Computed values

With r²SCAN, we obtain for Na$_{2}$HBO$_{2}$ [Cmcm, No. 63] an energy above hull of 72 meV/atom, a cohesive energy of 4.41 eV/atom and a density of 2.19 g/cm³.
Calculations on Yb2FeSbO7 [Imma] with r²SCAN+U yield an energy above hull of 1 meV/atom, a density of 8.06 g/cm³ and a formation energy with spin-orbit coupling of -2.616 eV/atom.
Calculations on MgMnI$_{4}$ [R$\bar{3}$m, No. 166] with r²SCAN+U+rVV10 yield an energy above hull of 0.0 meV/atom, a density of 4.76 g/cm³ and a formation energy with spin-orbit coupling of -1.017 eV/atom.
With r²SCAN, we obtain for Bi$_{4}$Ti$_{3}$O$_{12}$ [Aea2, No. 41] an energy above hull of 14 meV/atom, a cohesive energy of 5.29 eV/atom, a density of 7.80 g/cm³ and a formation energy with spin-orbit coupling of -2.177 eV/atom. As measured, Bi4Ti3O12 (Aea2) has a density of 7.85 g/cm³ (orthorhombic).
Calculations on MgMnV$_{2}$O$_{6}$ [Cm, No. 8] with r²SCAN+U yield an energy above hull of 36 meV/atom and a density of 3.20 g/cm³.
Calculations on Fr2KInF6 [Fm-3m] with r²SCAN yield an energy above hull of 0.0 meV/atom, a density of 5.82 g/cm³ and a formation energy with spin-orbit coupling of -2.993 eV/atom.
With r²SCAN, we obtain for RbCaInF$_{6}$ [Imma, No. 74] an energy above hull of 72 meV/atom, a cohesive energy of 4.47 eV/atom and a density of 3.29 g/cm³.
Calculations on Ag2NiGeS4 [P1] with r²SCAN yield an energy above hull of 16 meV/atom, a cohesive energy of 3.59 eV/atom and a density of 4.74 g/cm³.